DFT results

crystal	symmetry	theory	result
rhombohedral Sn4P3 (tetratin triphosphide)	R-3m	DFT (r2SCAN)	Δ_SC 0.082 meV; London penetration depth λ_L 50 nm; superconducting coherence length 1500 nm; phonon-enhanced Sommerfeld coefficient 6.4 mJ/(K² mol of formula units); N(E_F) for both spins 0.27 per eV per atom; plasma frequency 4.8 eV
TaMoC	P4/nmm	DFT (r2SCAN)	Δ_SC 2.8 meV; relative variation of the superconducting energy gap Δ 35 %; London penetration depth λ_L 48 nm; superconducting coherence length 18 nm; phonon-enhanced Sommerfeld coefficient 9.4 mJ/(K² mol of formula units); N(E_F) for both spins 0.61 per eV per atom
hexagonal HfZr5	P6/mmm	DFT (r2SCAN)	Δ_SC 0.11 meV; London penetration depth λ_L 63 nm; superconducting coherence length 560 nm; phonon-enhanced Sommerfeld coefficient 15 mJ/(K² mol of formula units); N(E_F) for both spins 0.70 per eV per atom; plasma frequency 3.8 eV
monoclinic HfTe3 (hafnium tritelluride)	P21/m	DFT (r2SCAN)	Δ_SC 0.54 meV; relative variation of the superconducting energy gap Δ 150 %; London penetration depth λ_L 90 nm; superconducting coherence length 120 nm; phonon-enhanced Sommerfeld coefficient 5.8 mJ/(K² mol of formula units); N(E_F) for both spins 0.35 per eV per atom
MgIr2	P63/mmc	DFT (r2SCAN)	Δ_SC 0.40 meV; relative variation of the superconducting energy gap Δ 63 %; London penetration depth λ_L 56 nm; superconducting coherence length 130 nm; phonon-enhanced Sommerfeld coefficient 9.0 mJ/(K² mol of formula units); N(E_F) for both spins 0.77 per eV per atom